Simulation summary

Q: What does DFT-r2SCAN give for AgInS4Si (I-4)?
A: The isochoric heat capacity CV at T = 50 K is 51.8 J/(mol K), the isochoric heat capacity CV at T = 100 K is 91.0 J/(mol K), the isochoric heat capacity CV at T = 200 K is 135.1 J/(mol K), the isochoric heat capacity CV at T = 298 K is 153.3 J/(mol K), the isochoric heat capacity CV at T = 600 K is 168.7 J/(mol K) and the isochoric heat capacity CV at T = 1000 K is 172.2 J/(mol K).